Ti3Nb2B6 (Cmmm), N interstitial
functional: GGA-PBEsol
interstitial nitrogen binding energy: 0.93 eV
ΔV_rel(N_i): 5.7 Å³
M_tot(host cell + one N atom) − M_tot(host cell): 0.00 μB